r²SCAN predicts that VNi2Zn (space group P4/mmm, no. 123) has an electron phonon coupling lambda of 0.29, a three lowest branches share of lambda of 30 %, a superconducting temperature of 0.00 K, a superconducting temperature anisotropic of 0.36 K, a Sommerfeld coefficient with phonon enhancement of 6.9 mJ/(K² mol of formula units) and a states of both spins at Fermi level of 0.57 per eV per atom.